Computed values

YCaSeS (R3m); r2SCAN meta-GGA; elastic constant (C11) 133 GPa; elastic constant (C12) 34.9 GPa; elastic constant (C13) 49.4 GPa; elastic constant (C33) 118 GPa; elastic constant (C44) 61.6 GPa; elastic constant (C14) 20.5 GPa
Al3Ni7La2 (P2/m); r2SCAN meta-GGA; elastic constant (C11) 184 GPa; elastic constant (C12) 103 GPa; elastic constant (C13) 78.1 GPa; elastic constant (C22) 216 GPa; elastic constant (C23) 90.9 GPa; elastic constant (C33) 197 GPa
Sr2La2CuMnO8 (C2/m); r2SCAN+U; elastic constant (C46) 0.2 GPa
LaPtGa2 (Cmcm); r2SCAN meta-GGA; elastic constant (C44) 47.2 GPa; elastic constant (C55) 17.1 GPa; elastic constant (C66) 43.9 GPa
Cd4TeSe3 (R3m); r2SCAN+rVV10 and r2SCAN; elastic constant (C11) 74.3 GPa; elastic constant (C12) 40.8 GPa; elastic constant (C13) 36.7 GPa; elastic constant (C33) 78.6 GPa; elastic constant (C44) 12.0 GPa; elastic constant (C14) 6.1 GPa
Re2SbO6 (C2/c); r2SCAN meta-GGA; elastic constant (C44) 189 GPa; elastic constant (C55) 81.2 GPa; elastic constant (C66) 88.8 GPa; elastic constant (C15) -32.9 GPa; elastic constant (C25) -14.4 GPa; elastic constant (C35) -36.3 GPa
Sc2CuB4O10 (P2_1/c); r2SCAN meta-GGA; elastic constant (C46) 7.8 GPa
PdSiF6 (R-3); r2SCAN meta-GGA; elastic constant (C11) 75.6 GPa; elastic constant (C12) 0.8 GPa; elastic constant (C13) 33.7 GPa; elastic constant (C33) 93.4 GPa; elastic constant (C44) 54.5 GPa; elastic constant (C14) -25.4 GPa
Co3NiPbO8 (C2/m); r2SCAN+U; elastic constant (C46) 6.3 GPa
SnZnRh2 (Fm-3m); r2SCAN meta-GGA; elastic constant (C11) 195 GPa; elastic constant (C12) 191 GPa; elastic constant (C44) 88.3 GPa
NiCo2ScC (P4/mmm); r2SCAN meta-GGA; elastic constant (C11) 379 GPa; elastic constant (C12) 91.1 GPa; elastic constant (C13) 98.4 GPa; elastic constant (C33) 362 GPa; elastic constant (C44) 68.3 GPa; elastic constant (C66) 63.0 GPa
Ba5TeS4 (C2/m); r2SCAN+rVV10; elastic constant (C44) 21.6 GPa; elastic constant (C55) 27.8 GPa; elastic constant (C66) 36.9 GPa; elastic constant (C15) -4.9 GPa; elastic constant (C25) -9.4 GPa; elastic constant (C35) 13.4 GPa
TaNbFe4 (F-43m); r2SCAN meta-GGA; elastic constant (C11) 293 GPa; elastic constant (C12) 137 GPa; elastic constant (C44) 110 GPa
Ta2Lu2O7 (Fd-3m); r2SCAN meta-GGA; elastic constant (C11) 400 GPa; elastic constant (C12) 131 GPa; elastic constant (C44) 73.6 GPa
Ba3Sb2P (P-62m); r2SCAN+rVV10 and r2SCAN; elastic constant (C11) 52.9 GPa; elastic constant (C12) 27.2 GPa; elastic constant (C13) 23.2 GPa; elastic constant (C33) 53.8 GPa; elastic constant (C44) 21.9 GPa
C6H8BKN4 (Cmc2_1); r2SCAN+rVV10; elastic constant (C44) 11.1 GPa; elastic constant (C55) 3.4 GPa; elastic constant (C66) 6.8 GPa